r2SCAN meta-GGA gives Zn2RhO4 [Imma] (no spin) a density of 6.52 g/cm³, a cohesive energy of 4.10 eV/atom and a states at Fermi level of 0.731 per eV per atom.

r2SCAN meta-GGA gives Na₁₂Sr₂Ca(CN₂)₉ [P3̄m1] a density of 2.50 g/cm³, an energy above competing phases of -6 meV/atom and a cohesive energy of 4.84 eV/atom.

DFT (PBEsol) gives Fe3Ni2Si3 [P63/mcm] a density of 6.99 g/cm³, an energy above competing phases of 90 meV/atom and a states at Fermi level of 0.58 per eV per atom.

r²SCAN+rVV10 predicts that melt-quenched amorphous Al–Y–O (32.8 at.% Al, 7.2 at.% Y and 60 at.% O) (remark: a learned potential made the glass) has a density of 3.59 g/cm³.

HSE06 hybrid DFT gives CaWO4 [I41/a] a density of 6.054 g/cm³, a mean distance to the nearest neighbour of 1.892 Å, a lattice constant a of 5.263 Å, a lattice constant c of 11.40 Å and a mean distance from the Ca site to its 8 nearest neighbours of 2.472 Å. Experimentally, it has a density of 6.12 g/cm³ (scheelite, X-ray density) and a = 5.242, c = 11.372 Å (scheelite, 298 K, X-ray diffraction).

r²SCAN+rVV10 predicts that La4CuO7 [C2/m] has a density of 6.75 g/cm³, an energy above competing phases of -6 meV/atom and a cohesive energy of 6.69 eV/atom.

DFT (PBEsol) predicts that YBiHf₂O₈ [P1̄] has a density of 8.55 g/cm³ and an energy above competing phases of 33 meV/atom.

r²SCAN+rVV10 predicts that melt-quenched amorphous Ta–Nb–O (26 at.% Ta, 2.6 at.% Nb and 71.4 at.% O) (remark: a learned potential made the glass) has a density of 7.137 g/cm³, a Young's modulus of 93.572 GPa, a mean coordination of the cations of 5.673, a mean bond length of 1.957 Å and a formation energy of -3.006 eV/atom.

r²SCAN+rVV10 predicts that HgZnSnTe₄ [I4̄] has a density of 6.37 g/cm³, an energy above competing phases of 18 meV/atom and a cohesive energy of 2.54 eV/atom.

r2SCAN meta-GGA predicts that LaCa4Mg [P4/mmm] has a density of 2.322 g/cm³, a mean distance to the nearest neighbour of 3.619 Å, a lattice constant a of 3.808 Å, a lattice constant c of 15.96 Å and a mean distance from the La site to its 12 nearest neighbours of 3.899 Å.

r²SCAN+rVV10 predicts that melt-quenched amorphous Si–Ge–Ca–O (19 at.% Si, 11.8 at.% Ge, 3.8 at.% Ca and 65.4 at.% O) (remark: a learned potential made the glass) has a density of 2.95 g/cm³.

r2SCAN meta-GGA predicts that monazite-type LaAsO₄ has a density of 5.53 g/cm³, an energy above competing phases of -186 meV/atom and a cohesive energy of 5.64 eV/atom.